In3GaP4 (P-43m)
functional: DFT (LDA)
unit-cell volume: 187.1 Å³
number of formula units Z: 1

monoclinic In<sub>7</sub>Au<sub>2</sub>Sr<sub>3</sub> (#12)
functional: r²SCAN+rVV10
cell volume V (24 atoms): 627.1 Å³

monoclinic Al<sub>4</sub>Zn<sub>4</sub>Mg<sub>4</sub>Ag<sub>3</sub>LiO<sub>16</sub> (#12)
functional: DFT (r2SCAN)
unit cell volume: 659.8 Å³
number of formula units Z: 2

monoclinic TaSe<sub>3</sub> (#11)
functional: optB86b-vdW
unit cell volume (Z = 6): 529.0 Å³
volume per atom: 22.04 Å³

monoclinic GaAl<sub>3</sub>In<sub>2</sub>As<sub>4</sub>Sb<sub>2</sub> (#8)
functional: DFT (LDA)
volume of the unit cell: 622.3 Å³
number of formula units Z: 2

monoclinic CuAuK<sub>2</sub>Se<sub>2</sub> (#12)
functional: DFT (r2SCAN)
cell volume V: 374.7 Å³
number of atoms in the cell: 12

rhombohedral Zr<sub>5</sub>Sc<sub>3</sub>N<sub>8</sub> (#166)
functional: DFT (r2SCAN)
unit-cell volume (hexagonal axes): 565.9 Å³
number of formula units Z: 3

K2ZrSe3 (Cmc21)
functional: DFT-PBE
volume of the unit cell: 808.1 Å³
number of formula units Z: 4

monoclinic CoTl<sub>2</sub>I<sub>4</sub> (#11)
functional: r²SCAN+U+rVV10
unit-cell volume: 540.7 Å³
number of atoms in the cell: 14

Al (Im-3m)
functional: DFT-PBEsol
volume of the unit cell (2 atoms): 33.21 Å³

tetragonal ZnCo<sub>2</sub>Fe (#123)
functional: DFT-PBE
unit-cell volume: 46.69 Å³
number of formula units Z: 1
volume per atom: 11.67 Å³

Sc4Hf3S12 (C2/m)
functional: r²SCAN+rVV10
volume of the unit cell: 826.5 Å³
number of atoms in the cell: 38

monoclinic Sc<sub>4</sub>AsSbPBi (#10)
functional: PET-MAD-S 1.6 (machine-learned potential)
volume of the conventional unit cell (Z = 1): 184.0 Å³
volume per atom: 23.00 Å³

cubic AuHf (#221)
functional: DFT (r2SCAN)
volume of the unit cell: 38.49 Å³
number of formula units Z: 1

tetragonal Au<sub>3</sub>CaB (#99)
functional: DFT (r2SCAN)
unit cell volume (Z = 1): 88.86 Å³

orthorhombic CaSr<sub>2</sub>Br<sub>6</sub> (#62)
functional: r²SCAN+rVV10
conventional cell volume (36 atoms): 1177 Å³